{"formula": "BaCu2(PO4)2", "sg": "P-1", "xc": "r2SCAN+U", "Weiss temperature [K]": -15}
{"formula": "Na4Mn2(P2O7)F6", "sg": "P2/c, No. 13", "xc": "r2SCAN+U", "Weiss temperature [K]": -8.5}